Calculated properties

hexagonal TiTe [P-6m2, hexagonal]
functional: DFT-r2SCAN
magnetic moment: 0.00 μB per formula unit

cubic Sc4As3Se [Pm-3m, cubic]
functional: DFT-r2SCAN
magnetic moment: 0.00 μB per formula unit

ilmenite-type TlSbO3
functional: r2SCAN+rVV10
magnetic moment: 0.00 μB per formula unit

Bi2HgTe3 [P-3m1]
functional: r2SCAN+rVV10
magnetic moment: 0.00 μB per formula unit

cubic Co24Ni5 [I-43m, cubic]
functional: DFT-r2SCAN
magnetic moment: 46.90 μB per formula unit

Zn2MnI6 [P-31m]
functional: DFT (LDA)
remark: another spin order may be lower
magnetic moment: 5.00 μB per formula unit

CaW2B2 [I4/mmm]
functional: DFT-PBE
magnetic moment: 0.00 μB per formula unit

tetragonal Ti2CoCu [I4/mmm, tetragonal]
functional: DFT-r2SCAN
remark: another spin order may be lower
magnetic moment: 1.14 μB per formula unit

tetragonal YIn4O6 [I4/mmm, tetragonal]
functional: DFT-r2SCAN
magnetic moment: 0.00 μB per formula unit

cubic MgRhP [P213, cubic]
functional: DFT-r2SCAN
magnetic moment: 0.00 μB per formula unit

trigonal Li3CeSb2 [P-3m1, trigonal]
functional: MGGAC
remark: other calculations of this phase find no net moment
magnetic moment: 1.00 μB per formula unit

trigonal MoHgInF6 [P312, trigonal]
functional: DFT-PBEsol
remark: another spin order may be lower
magnetic moment: 1.00 μB per formula unit

trigonal LaC9 [P-3m1, trigonal]
functional: DFT-r2SCAN
magnetic moment: 0.00 μB per formula unit

tetragonal NdOBr [P4/nmm, tetragonal]
functional: DFT-PBEsol
remark: not the ground state
magnetic moment: 3.0 μB per formula unit

rhombohedral KLuTe2 [R-3m, rhombohedral]
functional: DFT-PBE
magnetic moment: 0.00 μB per formula unit

rhombohedral Ra4Te3 [R-3m, rhombohedral]
functional: DFT-r2SCAN
magnetic moment: 0.00 μB per formula unit

Cu2In2O5 [Pna21]
functional: DFT-r2SCAN
magnetic moment: 0.00 μB per formula unit

rhombohedral Li5Pt3Sb3 [R3m, rhombohedral]
functional: DFT-r2SCAN
magnetic moment: 0.00 μB per formula unit

orthorhombic LiAl2VN4 [Cmmm, orthorhombic]
functional: DFT-r2SCAN
magnetic moment: 0.00 μB per formula unit

orthorhombic Zr2Te2BrCl [Pmn21, orthorhombic]
functional: r2SCAN+rVV10
magnetic moment: 0.00 μB per formula unit

orthorhombic MnNi4 [Cmmm, orthorhombic]
functional: DFT-r2SCAN
magnetic moment: 6.28 μB per formula unit

tetragonal Cu2SiO4 [I-42d, tetragonal]
functional: WC
remark: other calculations of this phase find no net moment
magnetic moment: 0.98 μB per formula unit

Sr3Mg2CoO6 [C2]
functional: DFT-r2SCAN
remark: another spin order may be lower
magnetic moment: 3.0 μB per formula unit

tetragonal CeRuRh2B [P4/mmm, tetragonal]
functional: DFT-r2SCAN
magnetic moment: 0.43 μB per formula unit

triclinic NaMnO2 [P-1, triclinic]
functional: WC
magnetic moment: 0.00 μB per formula unit

Ca4InO5 [I4/m]
functional: DFT-r2SCAN
magnetic moment: 0.00 μB per formula unit

monoclinic TcI4 [P2/c, monoclinic]
functional: r2SCAN+rVV10
magnetic moment: 0.00 μB per formula unit

rhombohedral Rb4BeP2 [R-3m, rhombohedral]
functional: r2SCAN+rVV10
magnetic moment: 0.00 μB per formula unit

hexagonal VH2 [P63/mmc, hexagonal]
functional: DFT-r2SCAN
magnetic moment: 0.00 μB per formula unit

InVCSn [P3m1]
functional: DFT-PBE
remark: another spin order may be lower
magnetic moment: 0.68 μB per formula unit

Cs2Li3InO4 [P42/nnm]
functional: DFT-r2SCAN
magnetic moment: 0.00 μB per formula unit

BaSrVS4 [P21/m]
functional: r2SCAN+rVV10
magnetic moment: 1.00 μB per formula unit